At the r2SCAN level, a chemically disordered alloy of La0.75Gd1.25O3 (Ia-3) shows a mean nearest-neighbour La–O distance of 2.43 Å and a mean nearest-neighbour Gd–O distance of 2.34 Å.
At the r2SCAN level, a chemically disordered alloy of Fe0.5Mo0.5 (Im-3m) shows an average NN distance d(Fe–Fe) of 2.57 Å, a mean nearest-neighbour Fe–Mo distance of 2.63 Å and an average NN distance d(Mo–Mo) of 2.64 Å.
According to r2SCAN, a random alloy of Hf0.233Zn0.767Rh (Pm-3m) has a mean nearest-neighbour Hf–Rh distance of 2.68 Å and a mean nearest-neighbour Zn–Rh distance of 2.63 Å.
According to r²SCAN+rVV10, a chemically disordered alloy of Hg0.629Zn0.371Te (F-43m) has a mean nearest-neighbour Hg–Te distance of 2.82 Å and a mean nearest-neighbour Zn–Te distance of 2.65 Å.
At the r²SCAN+U level, a random alloy of Y2Mo1.5Mn0.5O7 (Fd-3m) shows a mean nearest-neighbour Mo–O distance of 2.01 Å and a mean nearest-neighbour Mn–O distance of 2.03 Å.